{"formula": "NdMnAsO", "sg": "P4/nmm", "xc": "DFT-r2SCAN", "mean field temperature without 4f moments [K]": 1490, "Curie Weiss temperature without 4f moments [K]": -2450, "magnon bandwidth [meV]": 183, "fastest magnon speed [km/s]": 25}